Simulation summary

We ran r2SCAN+SOC on BaLa2Ir in R-3m and found that its unit cell volume (hexagonal axes, 12 atoms) is 497.5 Å³.
When PbCd2SnSe4 in Fmmm is calculated with PET-OMAD-S (machine-learned potential), the volume of the conventional unit cell (Z = 8) is 1583 Å³.
We ran r2SCAN+U on Fe11O16 in #6 and found that its cell volume (27 atoms) is 300.5 Å³.
We ran r2SCAN+D3(BJ) on AlGaTe5 in #82 and found that its cell volume V (Z = 2) is 438.3 Å³ and its volume per atom is 31.31 Å³.
When Be8Ge7AsP16 in #81 is calculated with r2SCANh, the unit cell volume is 557.4 Å³ and the number of atoms in the cell is 32.
We ran r2SCAN+rVV10 on KHg2GaBr4 in Fddd and found that its unit cell volume (64 atoms) is 2388 Å³.
When orthorhombic perovskite strontium metaplumbate is calculated with HSE06, the volume of the unit cell (Z = 4) is 291.2 Å³.
We ran MEAM (force field) on hcp titanium and found that its unit-cell volume (2 atoms) is 34.70 Å³.
When RhPSe in #198 is calculated with LDA, the unit cell volume is 189.5 Å³ and the number of formula units Z is 4.
When Ba2VOsO6 in #164 is calculated with PBE+U, the conventional cell volume (Z = 3) is 411.6 Å³.
We ran MACE-MPA-0 (machine-learned potential) on Ag2HgGeTe4 in #82 and found that its unit-cell volume is 539.1 Å³ and its number of atoms in the cell is 16.
When CaF2 in Fm-3m is calculated with r2SCAN, the unit-cell volume is 160.9 Å³ and the number of formula units Z is 4.
When RbKAu2SeS in #38 is calculated with PBEsol+D3, the conventional cell volume (12 atoms) is 330.1 Å³.
When Mn2O3(OH) in #12 is calculated with r2SCAN+U, the unit cell volume is 251.7 Å³, the number of formula units Z is 4 and the volume per atom is 8.990 Å³.
We ran PBEsol on PbSiGe2 in Pmm2 and found that its unit cell volume (Z = 1) is 103.9 Å³ and its volume per atom is 25.99 Å³.
We ran PET-OMAD-S (machine-learned potential) on ScNaS2 in R-3m and found that its unit cell volume (hexagonal axes) is 290.1 Å³, its number of formula units Z is 3 and its volume per atom is 24.17 Å³.
We ran r2SCAN+U on ferrous dititanate (FeTi2O5) in #9 and found that its cell volume V is 343.7 Å³, its number of atoms in the cell is 32 and its volume per atom is 10.74 Å³.
We ran r2SCAN+rVV10 on CrIr2O7 in #4 and found that its cell volume is 258.2 Å³ and its number of atoms in the cell is 20.
When Mn2Pb in #194 is calculated with HSE06 (remark: doubtful), the volume of the conventional unit cell is 129.0 Å³ and the number of formula units Z is 2.
We ran PBEsol on HfZrO3Te in #25 and found that its volume of the unit cell is 106.8 Å³ and its number of atoms in the cell is 6.
When Sc6AlGaN2 in Fm-3m is calculated with HSE06, the unit cell volume (40 atoms) is 673.3 Å³.
We ran LDA on Au2AgIn in P4/mmm and found that its conventional cell volume (4 atoms) is 69.63 Å³.
When Cu2PtCl6 in C2/m is calculated with r2SCAN+rVV10, the volume of the unit cell is 391.3 Å³ and the number of formula units Z is 2.
We ran HSE06 on rhombohedral LaAlO3 in R-3c and found that its conventional cell volume (hexagonal axes) is 325.2 Å³ and its number of formula units Z is 6.
When Ni5InCu4Bi2 in #8 is calculated with r2SCAN, the unit cell volume (Z = 2) is 333.6 Å³ and the volume per atom is 13.90 Å³.
When GeS2 in P42/nmc is calculated with r2SCAN+D3(BJ), the cell volume is 132.7 Å³ and the number of formula units Z is 2.
When NdInOSe2 in #129 is calculated with BEEF-vdW, the conventional cell volume is 230.7 Å³ and the number of formula units Z is 2.
When Rh2Mg2Sn in #164 is calculated with r2SCAN, the cell volume V (Z = 1) is 91.79 Å³.
When Ti2Ag in #139 is calculated with r2SCAN, the unit cell volume (6 atoms) is 102.5 Å³.
When LuTi2AlGa3 in #42 is calculated with r2SCAN+SOC, the cell volume is 483.1 Å³ and the number of atoms in the cell is 28.
When TiSn2VSe3S5 in #6 is calculated with rev-vdW-DF2, the unit-cell volume (12 atoms) is 264.0 Å³.
When LaRh3B2 in #191 is calculated with PBE, the conventional cell volume is 82.80 Å³, the number of atoms in the cell is 6 and the volume per atom is 13.80 Å³.